DD-r²SCANH with spin-orbit coupling predicts that Ge4Si5O18 (C2) has an excess of the least direct gap over the band gap by DD-r2SCANH of 0.13 eV.
DD-r²SCANH with spin-orbit coupling gives LiCuAl2Se4 (I-4) an excess of the least direct gap over the band gap by DD-r2SCANH of 0.00 eV.
DD-r²SCANH with spin-orbit coupling predicts that K4Li3Tl2Ga3F18 (Immm) has an excess of the least direct gap over the band gap by DD-r2SCANH of 0.13 eV.
DD-r²SCANH with spin-orbit coupling predicts that LiBa3CeMgCd4As7 (R3m) has an excess of the least direct gap over the band gap by DD-r2SCANH of 0.11 eV.
DD-r²SCANH with spin-orbit coupling gives K2NiF4-type barium orthostannate an excess of the least direct gap over the band gap by DD-r2SCANH of 0.32 eV.
DD-r²SCANH with spin-orbit coupling predicts that K2ThS3 (C2/m) has an excess of the least direct gap over the band gap by DD-r2SCANH of 0.02 eV.